[r2SCAN+U] α-manganese orthogermanate, (100)-oriented surface: surface formation energy = 0.81 J m⁻²
[r2SCAN+rVV10 with HSE06 band edges] P4/mmm NbRu(111) on R-3m KPrS2(10-14) (remark: this method failed a lab check: a barrier's change between two metals on one substrate; 4f levels left out): electron Schottky barrier = 0.53 eV, hole Schottky barrier = 2.54 eV
[r²SCAN] GaFeMnMo [F-43m, #216], Ge_Ga defect, 1 out of 8: substitution energy E_sub = 0.24 eV
[r²SCAN] AlGa3NiY [Cmcm, #63]: real part ε_1 of the complex permittivity for 633 nm light = -1.5, absorptive part ε_2 of the complex permittivity for 633 nm light = 27
[r²SCAN] molybdenum monocarbide [P4_2mc, #105]: volumetric mass density = 8.67 g/cc, energy relative to competing phases = 21 meV/atom, atomization energy per atom = 6.76 eV per atom, N(E_F) = 0.17 per eV per atom; vs experiment: MoC (phase not stated): density = 8.78 g/cm³ (293 K, theoretical, from lattice parameters)
[HSE06 + spin-orbit coupling] Au2S [Pn-3m], electrons: thermopower S with 1e+18 carriers/cm³ at 600 K = -481 μV/K, thermopower S with 1e+19 carriers/cm³ at 600 K = -288 μV/K, thermopower S with 1e+20 carriers/cm³ at 600 K = -135 μV/K
[r²SCAN] Bi3InZr5 [P6_3/mcm, #193]: ΔE_f = -0.48 eV per atom
[r²SCAN] Zn2IrBaGe [P4/mmm, #123]: 450 nm reflectance = 41 %, 550 nm reflectance = 38 %, 633 nm reflectance = 36 %, 650 nm reflectance = 37 %
[r²SCAN] BaPdF6 [R-3]: ω_LO,max = 652 cm^-1
[r²SCAN] ordered Mg0.5Cd0.25Zn0.25O [P-4m2, #115], at 2 GPa: lattice parameter along the a axis = 3.293 angstrom, unit cell dimension c = 9.337 angstrom, volumetric mass density = 4.764 g/cc, mean nearest-neighbor separation = 1.991 angstrom, minimum first-shell distance around Mg = 1.961 angstrom, longest Mg–neighbour distance in the first coordination sphere = 1.961 angstrom
[r2SCAN with HSE06's shift] amorphous Sb29As18Te53 (remark: a learned potential made the glass): n (λ = 1550 nm) = 5.105
[r²SCAN] Zn7Au2 [P-3m1, #164]: σ_abs/V for a small spherical nanoparticle in water at λ = 400–700 nm = 8.7 μm²/μm³, σ_abs/V for a small spherical nanoparticle in water at λ = 700–1350 nm = 2.6 μm²/μm³